| Compound | Space group | Functional | Result |
|---|---|---|---|
| Zr2SiN | R-3m | DFT (r2SCAN) | crystal density 5.945 g/cm^3; mean nearest-neighbour distance 2.411 Å; lattice parameter a 3.300 Å; c-axis lattice parameter 19.95 Å; ⟨d⟩ from the Si site to its 12 NNs 3.062 Å |
| Sr2HfTa3O7 | I4mm | DFT (r2SCAN) | crystal density 9.22 g/cm^3; decomposition energy (negative if stable) 178 meV per atom; cohesion energy 6.94 eV/atom; DOS at EF 0.15 per eV per atom |
| TaTiV2N4 | Pmm2 | DFT (r2SCAN) | crystal density 8.517 g/cm^3; mean nearest-neighbour distance 2.103 Å; lattice parameter a 2.835 Å; b 5.427 Å; c-axis lattice parameter 4.901 Å; ⟨d⟩ from the Ti site to its 6 NNs 2.117 Å |
| Hf3B | Cmcm, #63 | DFT (r2SCAN) | crystal density 12.69 g/cm^3; decomposition energy (negative if stable) 117 meV per atom; cohesion energy 6.60 eV/atom; DOS at EF 0.76 per eV per atom |
| Mg4Ni4GeSb3 | P-43m, #215 | r2SCAN+rVV10 | crystal density 6.06 g/cm^3; decomposition energy (negative if stable) 55 meV per atom; cohesion energy 3.64 eV/atom; DOS at EF 0.45 per eV per atom |
| Ca3NbO5 | P2_1/c, #14 | DFT (r2SCAN) | crystal density 4.13 g/cm^3; cohesion energy 6.08 eV/atom |
| NpSe2 | P4/nmm, #129 | DFT-PBEsol | crystal density 10.12 g/cm^3; mean nearest-neighbour distance 2.905 Å; lattice parameter a 4.038 Å; c-axis lattice parameter 7.949 Å; d_avg (Se site to first-shell neighbours) 2.918 Å |
| Fe2In3VO9 | P6_3mc, #186 | r2SCAN+U | crystal density 6.08 g/cm^3; decomposition energy (negative if stable) 44 meV per atom |